DFT results

A V_S^0 center in NaNbS2 (space group P6_3/mmc) was studied in r²SCAN, where its net moment change per monovacancy (ΔM_vac) equals 0.00 Bohr magnetons.